According to DFT (r2SCAN), Mo2AsP in No. 44 has a volume of 15 Å3/atom.
At the r2SCAN+rVV10 level, K3YU2Se6 in No. 12 shows a principal EFG component Vzz at the Y site of 0.80 ×10²¹ V/m² and an EFG asymmetry parameter η at the Y site of 0.03.
According to PBEsol+DMFT, Cl substituting for Te (site 3 of 4) in WMo2VTe8 in Pmm2 (1 in 16) has a highest long-lived on-site d-electron moment in the paramagnetic (PM) phase of 0.572 μ_B and a maximum short-time (τ = 0) d-shell moment of 2.053 μ_B.
At the DFT (r2SCAN) level, Rb2YAcS4 in No. 10 shows a r2SCAN band gap before spin-orbit correction of 2.84 eV.
According to r2SCAN with HSE06 band edges, a fluorine-on-selenium substitution (FSe) in chalcopyrite copper gallium selenide has a charge-state transition level (-1/+1) referenced to the VBM of 1.06 eV and a charge-state transition level (-1/+1) under the CBM of 0.29 eV.
According to r2SCAN+rVV10 and r2SCAN, Ba8SrSb6 in No. 148 has a band center of the strongest IR absorption of 113 cm⁻¹, a highest infrared intensity among the vibrational modes of 833 km/mol, an infrared intensity sum of 2800 km/mol and a maximum polar LO phonon wavenumber of 141 cm⁻¹.
According to r2SCAN with HSE06 band edges, Li vacancy in Li3HoSb2 in P-3m1 (site 1a at 0 0 0, in the growth that favours it most) (remark: Its formation energy is below zero at every Fermi level, so either the crystal takes up this defect in bulk, or a competing phase that would limit it isn't listed) has a midgap formation energy of -0.26 eV.
At the DFT (LDA) level, BaMgAuGa2 in No. 44 shows an electronic density of states near the Fermi level (within about 0.2 eV) of 0.500 states/eV per atom.